Calculated properties

r2SCAN+U run on CeMn2SnO6 in R3 finished: Sn–O nearest-neighbor distance = 2.06 angstrom, Mn–O nearest-neighbor distance = 2.09 angstrom, Ce–O nearest-neighbor distance = 2.21 angstrom
r2SCAN+rVV10 run on K2BaHgSb2 in Pmc21 finished: Hg–Sb nearest-neighbor distance = 2.96 angstrom, K–Sb nearest-neighbor distance = 3.35 angstrom, Ba–Sb nearest-neighbor distance = 3.49 angstrom